Computed values

At the r2SCAN meta-GGA level, Y(OH)Se (P2₁/m) shows a stiffness coefficient c46 of 14.0 GPa.
According to r2SCAN meta-GGA, lithium hexathiohypodiphosphate (P3̄m1) has a stiffness coefficient c11 of 94.6 GPa, a stiffness coefficient c12 of 25.1 GPa, a stiffness coefficient c13 of 12.5 GPa, a stiffness coefficient c33 of 61.5 GPa, a stiffness coefficient c44 of 19.7 GPa and a stiffness coefficient c14 of 0.5 GPa.
According to r2SCAN+rVV10, (C₂H₁₀N₂)(C₄H₂O₄) (P1̄) has a stiffness coefficient c44 of 6.5 GPa, a stiffness coefficient c55 of 12.0 GPa, a stiffness coefficient c66 of 15.1 GPa, a stiffness coefficient c14 of -1.7 GPa, a stiffness coefficient c15 of 12.8 GPa and a stiffness coefficient c16 of -6.7 GPa.
According to r2SCAN+rVV10, Ba2LaInTe5 (Cmc21) has a stiffness coefficient c44 of 13.8 GPa, a stiffness coefficient c55 of 29.3 GPa and a stiffness coefficient c66 of 17.9 GPa.
At the r2SCAN+rVV10 level, Sn3Sb4 (R-3m) shows a stiffness coefficient c11 of 86.6 GPa, a stiffness coefficient c12 of 17.7 GPa, a stiffness coefficient c13 of 35.4 GPa, a stiffness coefficient c33 of 56.6 GPa, a stiffness coefficient c44 of 39.3 GPa and a stiffness coefficient c14 of -18.6 GPa.
According to r2SCAN+U, Sr₃Fe₂GeO₉ (P3̄m1) has a stiffness coefficient c11 of 315 GPa, a stiffness coefficient c12 of 92.4 GPa, a stiffness coefficient c13 of 79.4 GPa, a stiffness coefficient c33 of 319 GPa, a stiffness coefficient c44 of 99.8 GPa and a stiffness coefficient c14 of 13.7 GPa.
According to r2SCAN meta-GGA, LaTiSbO₆ (P312) has a stiffness coefficient c11 of 266 GPa, a stiffness coefficient c12 of 132 GPa, a stiffness coefficient c13 of 95.7 GPa, a stiffness coefficient c33 of 172 GPa, a stiffness coefficient c44 of 56.5 GPa and a stiffness coefficient c15 of 25.3 GPa.
According to r2SCAN meta-GGA, Ca₃Ga₄Ge₄ (C2/m) has a stiffness coefficient c46 of -5.3 GPa.
According to r2SCAN meta-GGA, YAgSe2 (P-3m1) has a stiffness coefficient c11 of 104 GPa, a stiffness coefficient c12 of 43.6 GPa, a stiffness coefficient c13 of 37.9 GPa, a stiffness coefficient c33 of 102 GPa, a stiffness coefficient c44 of 8.4 GPa and a stiffness coefficient c14 of 6.4 GPa.
At the r2SCAN meta-GGA level, SrCuMn2Se4 (Cmcm) shows a stiffness coefficient c11 of 109 GPa, a stiffness coefficient c12 of 45.0 GPa, a stiffness coefficient c13 of 47.4 GPa, a stiffness coefficient c22 of 84.3 GPa, a stiffness coefficient c23 of 48.2 GPa and a stiffness coefficient c33 of 68.3 GPa.
According to r2SCAN meta-GGA, La₃Rh₂Ir₇ (R3̄m) has a stiffness coefficient c11 of 289 GPa, a stiffness coefficient c12 of 168 GPa, a stiffness coefficient c13 of 131 GPa, a stiffness coefficient c33 of 328 GPa, a stiffness coefficient c44 of 51.2 GPa and a stiffness coefficient c14 of 17.1 GPa.
At the r2SCAN meta-GGA level, Pd₂Au₃In₂ (C2/m) shows a stiffness coefficient c46 of -2.1 GPa.
According to r2SCAN meta-GGA, Ta₅Nb₂Pt (C2/m) has a stiffness coefficient c44 of 56.3 GPa, a stiffness coefficient c55 of 80.6 GPa, a stiffness coefficient c66 of 70.7 GPa, a stiffness coefficient c15 of 8.5 GPa, a stiffness coefficient c25 of -8.4 GPa and a stiffness coefficient c35 of 1.8 GPa.
According to r2SCAN meta-GGA, NiRuS₄ (P2₁/c) has a stiffness coefficient c11 of 293 GPa, a stiffness coefficient c12 of 39.4 GPa, a stiffness coefficient c13 of 41.6 GPa, a stiffness coefficient c22 of 306 GPa, a stiffness coefficient c23 of 54.8 GPa and a stiffness coefficient c33 of 300 GPa.
According to r2SCAN+rVV10, GST-124 (Pbam) has a stiffness coefficient c44 of 12.5 GPa, a stiffness coefficient c55 of 1.1 GPa and a stiffness coefficient c66 of 14.8 GPa.
At the r2SCAN+rVV10 level, La₂Y₃ScTe₆ (C2/m) shows a stiffness coefficient c46 of -14.2 GPa.